DFT results

When HfRuI2Br4 in C2/m is calculated with vdW-DF, the enthalpy of formation is -1.14 eV/atom.
When CuRh2Te4 in Fd-3m is calculated with r²SCAN, the enthalpy of formation is -0.40 eV/atom.
When KRe₈Te₈Se₈Cl₃₁ in #1 is calculated with HSE06+D3, the enthalpy of formation is -0.70 eV/atom.
When Hf₂Fe₃Ge in #166 is calculated with r²SCAN, the enthalpy of formation is -0.37 eV/atom.